Computed values

r²SCAN gives MgNi₄In₈ [I4/mmm] a conventional cell volume (26 atoms) of 480.7 Å³.
SevenNet-0 (machine-learned potential) predicts that LiCO₂ [P2₁/c] has a unit-cell volume (16 atoms) of 160.8 Å³.
HSE06+D3 gives CS₂ [Pbcn] a unit cell volume of 364.1 Å³ and a number of formula units Z of 4.
PET-MAD-S 1.6 (machine-learned potential) predicts that Ru₂Ge₃ [P4̄c2] has a cell volume (20 atoms) of 306.4 Å³ and a volume per atom of 15.32 Å³.
GGA-PBEsol gives CdZn₅O₆ [Cm] a unit cell volume of 300.4 Å³ and a number of atoms in the cell of 24.
GGA-PBEsol gives B1 AgF a unit cell volume of 116.8 Å³ and a number of atoms in the cell of 8.
OFR2 gives IrSn₂ [Fm3̄m] a unit-cell volume of 255.5 Å³ and a number of formula units Z of 4.
r2SCAN+rVV10 predicts that BaPt [R3̄m] has a unit cell volume (hexagonal axes, 12 atoms) of 446.3 Å³.
HSE gives calcite-type InBO₃ a cell volume (hexagonal axes, 30 atoms) of 314.4 Å³ and a volume per atom of 10.48 Å³.
PET-OMat-S (machine-learned potential) predicts that galena (PbS) [Fm-3m] has a unit cell volume (8 atoms) of 216.4 Å³ and a volume per atom of 27.05 Å³.
r2SCAN+rVV10 predicts that Cu₃SiTe [P2₁3] has a unit cell volume of 345.8 Å³ and a number of atoms in the cell of 20.
HSE gives Sc₂CoSiGe [C2/m] a unit cell volume (Z = 4) of 325.0 Å³.
SevenNet-l3i5 (machine-learned potential) gives MnGe₄Se₅ [Immm] a cell volume of 445.4 Å³ and a number of formula units Z of 2.
r²SCAN predicts that Ba2AgSbO5 [Cmcm] has a volume of the conventional unit cell (Z = 4) of 572.4 Å³.
SevenNet-0 (machine-learned potential) gives TaS₂ [Pa3̄] a unit cell volume (Z = 4) of 226.2 Å³.
GGA-PBEsol gives Cs₂RbIrO₆ [Fm3̄m] a conventional cell volume (40 atoms) of 753.6 Å³.